DFT results

| crystal | symmetry | theory | result |
|---|---|---|---|
| Cd₃ZnTe₄ | P4̄3m | SevenNet-0 (machine-learned potential) | volume of the conventional unit cell 276.9 Å³; number of formula units Z 1; volume per atom 34.61 Å³ |
| zirconium silicate | Pmma | GGA-PBE | volume of the conventional unit cell (12 atoms) 281.3 Å³ |